Calculated properties

formula; symmetry; system; method; remark; result
Y₂LiNaCl₈; Cmmm, no. 65; -; r2SCAN+rVV10; -; "Li–Cl nearest-neighbor distance 2.55 Å; Y–Cl nearest-neighbor distance 2.59 Å; Na–Cl nearest-neighbor distance 2.73 Å"
Mo2GeB; P63/mmc; -; r²SCAN; -; atomic volume 13.5 A^3/atom
InSrTlTe₃; Cmcm, no. 63; -; r2SCAN+rVV10; -; "mean atoms-in-molecules (AIM) charge on Tl 0.52 e; mean atoms-in-molecules (AIM) charge on Sr 1.47 e; mean atoms-in-molecules (AIM) charge on In 0.70 e; mean atoms-in-molecules (AIM) charge on Te -0.89 e"
Na₄LuC₃O₉F; Cc, no. 9; -; r2SCAN shifted to the HSE06 gap; -; "refractive index at 589 nm at 8° to the c axis 1.50; real part of the refractive index for E ∥ b at 589 nm 1.61; index of refraction at 589 nm approximately perpendicular to the bc-plane 1.62"
T-YTaO4; I41/a; interstitial Y, in the growth that favours it most; r2SCAN with HSE06 band edges; further charges may be stable; "formation energy at the VBM for charge state +3 -5.76 eV; formation energy at the VBM for charge state +2 -1.77 eV"
SrZn4; I4/mmm; -; r²SCAN; -; magnetic moment 0.00 μB per atom
Na2MoReO6; P21/c; -; r2SCAN+U; -; "magnitude of the Mo quadrupole coupling constant 0.315 MHz; highest nuclear quadrupole resonance frequency of molybdenum 0.091 MHz; Vzz at the Re nucleus -1.36 ×10²¹ V/m²; η of the EFG at Re 0.58; magnitude of the Re quadrupole coupling constant 63.6 MHz; highest nuclear quadrupole resonance frequency of rhenium 18.1 MHz"
Al₂CuSc₃; P4/mmm, no. 123; -; r²SCAN; -; "elastic shear modulus 49.5 GPa; Young's modulus E 124 GPa; ν 0.26; crystal density 3.76 g/cc; bulk modulus (K) 85.6 GPa; elastic anisotropy index Aᵁ 2.2"
AlLa₆Sb₂; P6̄2m, no. 189; -; GGA-PBEsol; without LO-TO splitting; highest optical phonon frequency at Γ 297 cm⁻¹
CrCo₂Ga contact on Ge (001); -; -; r2SCAN with HSE06 band edges; this method failed its lab check; "n-type SBH 0.48 eV; p-type SBH 0.18 eV"
AlTa₂Zr; P4mm, no. 99; -; r²SCAN; -; "ε1 at 633 nm 4.9; dielectric loss factor ε″ at 633 nm wavelength 26"
MnV₃; R3̄m, no. 166; -; r²SCAN; -; "V 3d partial density of states at the Fermi level per eV per V atom 0.67; Mn 3d partial density of states at the Fermi level per eV per Mn atom 0.59"
CuPt₆Mg₅; Immm, no. 71; -; r²SCAN; -; "ε1 at 633 nm -8.0; dielectric loss factor ε″ at 633 nm wavelength 19"
CsMn2SnCl8; P-3; -; HSE; -; "calculated smallest direct band-gap energy Eg,dir 2.09 eV; calculated SOC-corrected band gap 0.93 eV"
Rb₆OTe₂; P3̄m1, no. 164; -; r2SCAN+SOC; -; "VB spin splitting 0.00 meV; coefficient α of the SOC-induced valence-band spin splitting 0.00 eV Å; magnitude of the conduction-band spin splitting 0.00 meV; spin-splitting strength α in the conduction band 0.00 eV Å"
ULi₃O₄; I4/mmm, no. 139; -; r2SCAN+U; -; "electron DOS effective mass 6.5 mₑ; effective conduction band density of states (300 K) 4.2e+20 cm⁻³; ΔE to next CB (same spin) 0.00 eV; m*_DOS,h 43 mₑ; valence band effective density of states Nv at 300 K 7.2e+21 cm⁻³; separation of the two highest valence bands in the VBM spin channel 0.91 eV"
Ca₂SeCl₂; R3̄m, no. 166; -; r2SCAN+rVV10 shifted to the HSE06 gap; -; "RI at 589 nm (polarization ⊥ c) 1.95; real part of the refractive index for E ∥ c at 589 nm 1.90"
Y5PtGa2; Pbam; -; r²SCAN; -; "interband ε2 at 0.5 eV 51; interband ε2 at 0.75 eV 41; interband ε2 at 1 eV 35; interband ε2 at 1.25 eV 29; interband ε2 at 1.5 eV 22; interband ε2 at 2 eV 18"
Pd₂TiSc; Fm3̄m, no. 225; -; r²SCAN; -; DOS(EF) 0.95 per eV per atom
GaAg₂Ca₅; I4/mcm, no. 140; -; r²SCAN; -; worst-axis resistivity scaling figure of merit ρ0 × λ 29.0 ×10⁻¹⁶ Ω m²
Y3H3I2ClBr3; Cm; on the lattice of Ac3H3I2ClBr3; PET-OMat-S+D3(BJ) (machine-learned potential); -; lowest ω_opt(Γ) (< 0 if imaginary) 63.71 cm⁻¹
Pt₂Te₃ (0001) (R3̄m) grown on Ni₂In₃ (101̄0) (P3̄m1); -; -; r2SCAN+rVV10; -; "work of separation 1.05 J m-2; minimum atom–atom distance between film and substrate 2.44 Å; V_CPD 0.29 eV"
Pt (111) (Fm3̄m) grown on Rb₂SnCl₆ (111) (Fm3̄m); -; -; r2SCAN+rVV10; this method failed a lab check: work of separation; work of separation 0.487 J m-2
Ga₃InSe₃S; -; Zn-on-Ga substitution (next to 1 In, 1 S and 2 Se) in a sheet, on 1 of 12 sublattice sites; optPBE-vdW; doubtful; CBM depth below vacuum 5.61 eV